Computed values

Crystal	Space group	Functional	Layer ionisation energy [eV]	Layer electron affinity [eV]	Layer thickness between outermost nuclei [Å]	Layer spacing in the crystal [Å]	Shortest contact between layers [Å]
Sb2OS2	Cmc21	r2SCAN+rVV10	5.31	3.82	6.09	8.00	3.21